DFT results

* rhombohedral Al4GaAs3Sb2 [R3m]: DFT-LDA volume of the unit cell (hexagonal axes, 30 atoms) 737.7 Å³
* tetragonal W3Al2V [P4/mmm]: GGA-PBEsol unit cell volume 88.45 Å³, number of formula units Z 1
* tetragonal In2Ru4Lu3Y3 [I4/mmm]: PET-MAD-S 1.6 (machine-learned potential) unit cell volume (Z = 2) 503.7 Å³
* orthorhombic Al2Ga2N3As [Cmm2]: HSE unit cell volume (Z = 2) 214.1 Å³, volume per atom 13.38 Å³
* LiTaRuPb [F-43m]: r²SCAN conventional cell volume 260.0 Å³, number of atoms in the cell 16
* hexagonal TlScS2 [P6_3/mmc]: PET-OMat-S (machine-learned potential) unit cell volume (8 atoms) 188.3 Å³
* orthorhombic NiPt2Co [Pmm2]: EAM (force field) conventional cell volume (4 atoms) 51.25 Å³
* hexagonal NiFeAs [P-62m]: GGA-PBEsol volume of the conventional unit cell (9 atoms) 107.3 Å³